Simulation summary

At the r2SCAN with HSE06 band edges level, the point defect N$_\text{O}$ in NASICON-type SrZr$_4$(PO$_4$)$_6$ (18f site at (0.0, 0.18, 0.09)) shows a (+/0) defect level above the top of the valence band of 1.50 eV, a (+/0) defect level below the bottom of the conduction band of 4.91 eV, a (0/−) defect level above the top of the valence band of 2.70 eV and a (0/−) defect level below the bottom of the conduction band of 3.71 eV. According to hybrid DFT (HSE06), Al$_\text{Zr}$-V$_\text{O}$ in m-ZrO$_2$ has a (2+/+) defect level above the top of the valence band of 0.69 eV, a (2+/+) defect level below the bottom of the conduction band of 4.52 eV, a (+/0) defect level above the top of the valence band of 4.22 eV, a (+/0) defect level below the bottom of the conduction band of 0.99 eV, a (0/−) defect level above the top of the valence band of 4.56 eV and a (0/−) defect level below the bottom of the conduction band of 0.65 eV. At the hybrid DFT (HSE06) level, the point defect As$_\text{i}$ in Sr$_3$Al$_2$As$_4$ (#15) shows a (+/0) defect level above the top of the valence band of 0.34 eV and a (+/0) defect level below the bottom of the conduction band of 1.43 eV. At the r2SCAN with HSE06 band edges level, the point defect C$_\text{O}$ in Ba$_3$(VO)$_2$(PO$_4$)$_4$ (#2) (crystallographic site 2i, (x, y, z) = (0.05, 0.48, 0.13)) (remark: further charges may be stable) shows a (3+/2+) defect level above the top of the valence band of 0.95 eV, a (3+/2+) defect level below the bottom of the conduction band of 2.27 eV, a (2+/+) defect level above the top of the valence band of 1.94 eV and a (2+/+) defect level below the bottom of the conduction band of 1.28 eV. According to DD-RSH-CAM, the point defect H$_\text{i}$ in Ba$_5$Se$_4$S (#71) has a (+/−) defect level above the top of the valence band of 2.37 eV and a (+/−) defect level below the bottom of the conduction band of 1.12 eV. According to r2SCAN with HSE06 band edges, the point defect Zr$_\text{Sc}$ in ScGa$_7$N$_8$ (#8) (remark: further charges may be stable) has a (+/0) defect level above the top of the valence band of 3.36 eV and a (+/0) defect level below the bottom of the conduction band of 0.03 eV. According to r2SCAN with HSE06 band edges, N on S's site in Cu2ZnSnS4 (I-4) has a (0/−) defect level above the top of the valence band of 0.07 eV and a (0/−) defect level below the bottom of the conduction band of 1.24 eV. According to r2SCAN with HSE06 band edges, the point defect Mg$_\text{Al}$ in Ga$_7$AlP$_8$ (#216) has a (0/−) defect level above the top of the valence band of 0.07 eV and a (0/−) defect level below the bottom of the conduction band of 2.20 eV. According to hybrid DFT (HSE06), Te$_\text{P}$-H$_\text{i}$ in 3C-GaP (remark: Te_P–H_i(+2) is lower with its parts further apart) has a (2+/0) defect level above the top of the valence band of 0.61 eV and a (2+/0) defect level below the bottom of the conduction band of 1.63 eV. According to hybrid DFT (HSE06), the point defect Li$_\text{Zn}$ in BeZnSi$_2$P$_4$ (#82) has a (0/−) defect level above the top of the valence band of 0.07 eV and a (0/−) defect level below the bottom of the conduction band of 1.90 eV. At the hybrid DFT (HSE06) level, the point defect F$_\text{i}$ in CsBiF$_6$ (#148) shows a (+/0) defect level above the top of the valence band of 1.25 eV, a (+/0) defect level below the bottom of the conduction band of 4.15 eV, a (0/−) defect level above the top of the valence band of 3.18 eV and a (0/−) defect level below the bottom of the conduction band of 2.22 eV. At the r2SCAN+rVV10 with HSE06 band edges level, the point defect O$_\text{As}$ in Sr$_4$As$_2$O (#139) shows a (+/0) defect level above the top of the valence band of 1.34 eV and a (+/0) defect level below the bottom of the conduction band of 0.49 eV. According to r2SCAN with HSE06 band edges, the point defect V$_\text{Au}$ in CuAuIn$_2$S$_4$ (#42) has a (0/−) defect level above the top of the valence band of 0.16 eV and a (0/−) defect level below the bottom of the conduction band of 1.59 eV. According to hybrid DFT (HSE06), the point defect Sb$_\text{Se}$ in Ba$_2$P$_2$Se$_6$ (#14) (4e Wyckoff site, (x, y, z) = (0.33, 0.52, 0.26)) has a (0/−) defect level above the top of the valence band of 1.35 eV and a (0/−) defect level below the bottom of the conduction band of 1.78 eV. According to PBE0, Mg on Hf's site next to N on O's site in monoclinic HfO2 (P21/c) has a (2+/+) defect level above the top of the valence band of 2.38 eV, a (+/0) defect level above the top of the valence band of 2.59 eV and a (0/3−) defect level above the top of the valence band of 2.96 eV. At the r2SCAN+rVV10 with HSE06 band edges level, the point defect H$_\text{i}$ in KLaTe$_2$ (#166) shows a (+/−) defect level above the top of the valence band of 0.99 eV and a (+/−) defect level below the bottom of the conduction band of 1.22 eV. At the hybrid DFT (HSE06) level, Se vacancy in Y2TeSe2 (Immm) (remark: further charges may be stable) shows a (2+/+) defect level above the top of the valence band of 1.41 eV, a (2+/+) defect level below the bottom of the conduction band of 0.73 eV, a (+/0) defect level above the top of the valence band of 1.88 eV and a (+/0) defect level below the bottom of the conduction band of 0.25 eV. According to hybrid DFT (HSE06), interstitial Zr in Hf7ZrO16 (P-1) (remark: further charges may be stable) has a (4+/3+) defect level above the top of the valence band of 3.00 eV, a (4+/3+) defect level below the bottom of the conduction band of 2.59 eV, a (3+/2+) defect level above the top of the valence band of 3.67 eV, a (3+/2+) defect level below the bottom of the conduction band of 1.91 eV, a (2+/+) defect level above the top of the valence band of 4.17 eV and a (2+/+) defect level below the bottom of the conduction band of 1.42 eV. According to hybrid DFT (HSE06), Sn on Cd's site in chalcopyrite CdSnP2 (I-42d) (remark: further charges may be stable) has a (2+/+) defect level above the top of the valence band of 1.15 eV and a (2+/+) defect level below the bottom of the conduction band of 0.05 eV. At the hybrid DFT (HSE06) level, the point defect In$_\text{Ga}$ in InGaS$_3$ (#36) shows a (2+/0) defect level above the top of the valence band of 0.17 eV and a (2+/0) defect level below the bottom of the conduction band of 2.61 eV. According to r2SCAN with HSE06 band edges, the point defect H$_\text{i}$ in Tm$_6$UO$_{12}$ (#148) (remark: further charges may be stable; 4f levels left out) has a (+/0) defect level above the top of the valence band of 2.68 eV and a (+/0) defect level below the bottom of the conduction band of 1.04 eV. According to hybrid DFT (HSE06), Ge$_\text{La}$-O$_\text{i}$ in hexagonal La$_2$O$_3$ (#164) has a (3+/2+) defect level above the top of the valence band of 0.76 eV, a (3+/2+) defect level below the bottom of the conduction band of 4.54 eV, a (2+/+) defect level above the top of the valence band of 0.89 eV, a (2+/+) defect level below the bottom of the conduction band of 4.42 eV, a (+/−) defect level above the top of the valence band of 1.68 eV and a (+/−) defect level below the bottom of the conduction band of 3.63 eV. At the DD-RSH-CAM level, the point defect H$_\text{i}$ in Mg$_2$SeS (#156) shows a (+/−) defect level above the top of the valence band of 3.06 eV and a (+/−) defect level below the bottom of the conduction band of 1.77 eV. According to DD-RSH-CAM, the point defect H$_\text{i}$ in chalcopyrite CuBS$_2$ has a (+/−) defect level above the top of the valence band of 1.38 eV and a (+/−) defect level below the bottom of the conduction band of 1.74 eV. At the r2SCAN with HSE06 band edges level, the point defect N$_\text{As}$ in orthorhombic antiperovskite Ca$_3$AsN shows a (0/−) defect level above the top of the valence band of 1.63 eV and a (0/−) defect level below the bottom of the conduction band of 0.07 eV. At the hybrid DFT (HSE06) level, the point defect V$_\text{Sc}$ in CuScSb$_2$S$_5$ (#36) shows a (+/−) defect level above the top of the valence band of 0.23 eV, a (+/−) defect level below the bottom of the conduction band of 1.35 eV, a (−/3−) defect level above the top of the valence band of 0.62 eV and a (−/3−) defect level below the bottom of the conduction band of 0.96 eV. At the hybrid DFT (HSE06) level, the point defect V$_\text{Li}$ in RbLiMoO$_4$ (#9) shows a (+/−) defect level above the top of the valence band of 1.27 eV and a (+/−) defect level below the bottom of the conduction band of 4.87 eV. According to r2SCAN+rVV10 with HSE06 band edges, the point defect N$_\text{Se}$ in CaYCuTeSe$_2$ (#63) has a (0/−) defect level above the top of the valence band of 0.03 eV and a (0/−) defect level below the bottom of the conduction band of 1.44 eV. According to r2SCAN+rVV10 with HSE06 band edges, the point defect V$_\text{Ba}$ in Ba$_6$Te$_3$SeS$_2$ (#12) (on the 8j site with fractional coordinates 0.25, 0.33, 0.73) has a (2+/−) defect level above the top of the valence band of 0.55 eV, a (2+/−) defect level below the bottom of the conduction band of 1.80 eV, a (−/2−) defect level above the top of the valence band of 0.88 eV and a (−/2−) defect level below the bottom of the conduction band of 1.47 eV. At the r2SCAN with HSE06 band edges level, the point defect F$_\text{S}$ in Cd$_5$OS$_4$ (#119) (crystallographic site 4f, (x, y, z) = (0, 0.5, 0.66)) shows a (+/0) defect level above the top of the valence band of 1.72 eV and a (+/0) defect level below the bottom of the conduction band of 0.02 eV. According to r2SCAN+rVV10 with HSE06 band edges, the point defect V$_\text{Sr}$ in Ra$_2$SrSe$_3$ (#164) has a (−/2−) defect level above the top of the valence band of 1.10 eV and a (−/2−) defect level below the bottom of the conduction band of 1.86 eV. At the r2SCAN with HSE06 band edges level, the point defect S$_\text{F}$ in AgBiF$_4$ (#123) shows a (0/−) defect level above the top of the valence band of 1.86 eV and a (0/−) defect level below the bottom of the conduction band of 1.95 eV.